Simulation summary

* SrFe$_4$Si$_2$P$_2$ in I4/mmm: r²SCAN largest local moment 1.05 Bohr magnetons, J$_s$ 0.00 T, magnitude of the spin polarisation P at the Fermi energy 0.00 %, magnetic energy difference ΔE = E$_{other}$ − E$_{FM}$ (lowest-energy other order) -186 meV per magnetic atom